Computed values

formula & space group & case & method & remark & result \\
\hline
CrAcOTe$_2$ & C2/m & - & r2SCAN meta-GGA & - & energy above hull 17 meV/atom; cohesive energy 4.73 eV/atom; states at Fermi level 0.14 per eV per atom; unenhanced Sommerfeld coefficient 1.60 mJ/(mol K²); density 7.68 g/cm³; formation energy with spin-orbit coupling -1.847 eV/atom \\
Al$_2$NiCo$_2$ & R3m & - & PBEsol+DMFT & - & electronic heat capacity coefficient γ 45.770 mJ/(mol K²) \\
Ru$_4$NdSb$_{12}$ & Im$\bar{3}$ & - & r2SCAN meta-GGA & 4f levels left out & energy above hull 0.0 meV/atom; states at Fermi level 0.51 per eV per atom; unenhanced Sommerfeld coefficient 20.2 mJ/(mol K²); density 8.22 g/cm³; formation energy with spin-orbit coupling -0.370 eV/atom \\
Pd$_2$Co$_3$La & Cmmm & - & PBEsol+DMFT & - & electronic heat capacity coefficient γ 140.28 mJ/(mol K²) \\
RuNbTa$_4$ & Cmmm & - & r2SCAN meta-GGA & - & energy above hull 0.0 meV/atom; cohesive energy 7.66 eV/atom; states at Fermi level 0.66 per eV per atom; unenhanced Sommerfeld coefficient 9.30 mJ/(mol K²); density 14.89 g/cm³; formation energy with spin-orbit coupling -0.246 eV/atom \\
Li16Nb2ON8 & R-3 & - & r2SCAN meta-GGA & - & isochoric heat capacity (50 K) 24 J/(mol K); isochoric heat capacity (100 K) 122 J/(mol K); isochoric heat capacity (200 K) 343 J/(mol K); isochoric heat capacity (298 K) 475 J/(mol K); isochoric heat capacity (600 K) 613 J/(mol K); isochoric heat capacity (1000 K) 651 J/(mol K) \\
Y$_2$PSe & I4$_1$/amd & - & r2SCAN meta-GGA & - & energy above hull 18 meV/atom; cohesive energy 5.57 eV/atom; states at Fermi level 0.32 per eV per atom; unenhanced Sommerfeld coefficient 3.00 mJ/(mol K²); density 5.11 g/cm³ \\
SnPd$_2$SrSi & P4/nmm & - & r2SCAN meta-GGA & - & energy above hull 0.0 meV/atom; cohesive energy 4.35 eV/atom; states at Fermi level 0.47 per eV per atom; unenhanced Sommerfeld coefficient 5.50 mJ/(mol K²); density 7.20 g/cm³; formation energy with spin-orbit coupling -0.758 eV/atom \\
Ta4NbMo & P4/mmm & - & PBEsol+DMFT & - & electronic heat capacity coefficient γ 16.812 mJ/(mol K²) \\
La3ZnIn2 & P-3m1 & - & r2SCAN meta-GGA & - & energy above hull 30 meV/atom; cohesive energy 3.54 eV/atom; states at Fermi level 0.89 per eV per atom; unenhanced Sommerfeld coefficient 12.54 mJ/(mol K²); density 6.60 g/cm³ \\
Ga$_2$ZnTe$_3$S & P1 & - & r2SCAN+rVV10 & - & vibrational entropy (50 K) 41.3 J/(mol K); vibrational entropy (100 K) 105.0 J/(mol K); vibrational entropy (200 K) 201.6 J/(mol K); vibrational entropy (298 K) 265.3 J/(mol K); vibrational entropy (600 K) 384.3 J/(mol K); vibrational entropy (1000 K) 472.5 J/(mol K) \\
V6CoNi & Pm-3 & double counting: fixed, bands: r2scan, kelvin: 600 & r2SCAN+DMFT at 600 K with a fixed double counting & - & magnetic ions' share of the states at the poorer edge of the gap by DMFT, taken as 0 if there is no gap or a wide band sets it 0.00 %; electronic heat capacity coefficient by DMFT 20.0 mJ/(mol K²) \\
Ca$_3$Li$_4$Si$_2$N$_6$ & C2/m & - & r2SCAN, quasi-harmonic to first order, at constant pressure, with the electrons' part, if any & - & heat capacity at constant pressure at 300 K by r2SCAN 267 J/(mol K) \\
Mn$_2$CuAc$_3$O$_9$ & P$\bar{3}$m1 & - & r2SCAN+U & - & energy above hull 0.0 meV/atom; states at Fermi level 0.07 per eV per atom; unenhanced Sommerfeld coefficient 2.6 mJ/(mol K²); density 9.03 g/cm³; formation energy with spin-orbit coupling -2.821 eV/atom \\
Sn$_3$Zn$_6$Sr$_2$ & P$\bar{6}$2m & - & r2SCAN meta-GGA & - & energy above hull 59 meV/atom; cohesive energy 2.34 eV/atom; states at Fermi level 0.20 per eV per atom; unenhanced Sommerfeld coefficient 5.1 mJ/(mol K²); density 6.07 g/cm³; formation energy with spin-orbit coupling -0.322 eV/atom \\
RuP & P21/c & - & r2SCAN, harmonic, at constant volume & - & harmonic heat capacity at 298 K by r2SCAN 43.4 J/(mol K) \\
SrPb3 & Pm-3m & - & r2SCAN meta-GGA & - & energy above hull 8 meV/atom; cohesive energy 3.01 eV/atom; states at Fermi level 0.25 per eV per atom; unenhanced Sommerfeld coefficient 2.36 mJ/(mol K²); density 9.40 g/cm³; formation energy with spin-orbit coupling -0.467 eV/atom \\
amorphous Bi39Al21W10Te30 oxide & - & - & r2SCAN+rVV10 & a learned potential made the glass & vibrational entropy at 300 K 2.89 k_B per atom; zero-point energy 64.3 meV/atom \\
AlCuRu$_2$ & P4/mmm & - & r2SCAN meta-GGA & - & lowest optical phonon at the zone centre (negative if imaginary) 52.98 cm⁻¹; mean linear thermal expansion coefficient at 300 K 8.626 10⁻⁶/K; mean Grüneisen parameter at 300 K 2.011; heat capacity at constant pressure at 300 K 94.00 J/(mol K); entropy at 298.15 K 112.32 J/(mol K) \\
Ag$_3$La$_2$Ba & P4/mmm & - & r2SCAN meta-GGA & - & energy above hull 23 meV/atom; cohesive energy 3.33 eV/atom; states at Fermi level 0.89 per eV per atom; unenhanced Sommerfeld coefficient 12.60 mJ/(mol K²); density 6.88 g/cm³ \\
HfIr2Pt & P4/mmm & - & r2SCAN meta-GGA & - & energy above hull 9 meV/atom; cohesive energy 7.52 eV/atom; states at Fermi level 0.40 per eV per atom; unenhanced Sommerfeld coefficient 3.76 mJ/(mol K²); density 20.3 g/cm³; formation energy with spin-orbit coupling -0.936 eV/atom \\
Sc$_6$PdS$_4$ & Cmcm & - & r2SCAN meta-GGA & - & energy above hull 2 meV/atom; cohesive energy 5.37 eV/atom; states at Fermi level 0.48 per eV per atom; unenhanced Sommerfeld coefficient 12.5 mJ/(mol K²); density 4.06 g/cm³ \\
Ir$_2$CoFe & P4/mmm & - & r2SCAN meta-GGA & - & energy above hull 64 meV/atom; cohesive energy 5.97 eV/atom; states at Fermi level 0.61 per eV per atom; unenhanced Sommerfeld coefficient 5.76 mJ/(mol K²); density 15.89 g/cm³; formation energy with spin-orbit coupling -0.056 eV/atom \\
MnSrN$_2$ & P2$_1$/c & - & r2SCAN meta-GGA & - & vibrational entropy (50 K) 8.8 J/(mol K); vibrational entropy (100 K) 28.0 J/(mol K); vibrational entropy (200 K) 64.4 J/(mol K); vibrational entropy (298 K) 93.2 J/(mol K); vibrational entropy (600 K) 154.4 J/(mol K); vibrational entropy (1000 K) 203.6 J/(mol K) \\
nickel trialuminide (NiAl3) & Pmmm & - & PBEsol+DMFT & - & electronic heat capacity coefficient γ 3.932 mJ/(mol K²) \\
GaFe$_2$Y$_2$ & Immm & - & PBEsol+DMFT & - & electronic heat capacity coefficient γ 46.390 mJ/(mol K²) \\
Lu$_4$Sr$_3$O$_9$ & R3 & - & r2SCAN, harmonic, at constant volume & - & harmonic heat capacity at 298 K by r2SCAN 336 J/(mol K) \\
Zr2RuIn & P4/mmm & at 4 GPa & PBEsol+DMFT & - & electronic heat capacity coefficient γ 8.208 mJ/(mol K²) \\
Ga$_3$Ca$_3$Si & C2/m & - & r2SCAN meta-GGA & - & energy above hull 99 meV/atom; cohesive energy 3.28 eV/atom; states at Fermi level 0.52 per eV per atom; unenhanced Sommerfeld coefficient 8.54 mJ/(mol K²); density 3.61 g/cm³ \\
MoIr3Si5 & P3m1 & - & PBEsol+DMFT & - & electronic heat capacity coefficient γ 2.871 mJ/(mol K²) \\
Mg8Ag & I4/mmm & - & r2SCAN meta-GGA & - & energy above hull 45 meV/atom; cohesive energy 1.86 eV/atom; states at Fermi level 0.38 per eV per atom; unenhanced Sommerfeld coefficient 8.10 mJ/(mol K²); density 2.61 g/cm³ \\
Rh$_6$Y$_2$B & Fm$\bar{3}$m & - & r2SCAN meta-GGA & - & energy above hull 0.0 meV/atom; cohesive energy 5.98 eV/atom; states at Fermi level 0.65 per eV per atom; unenhanced Sommerfeld coefficient 13.68 mJ/(mol K²); density 9.83 g/cm³ \\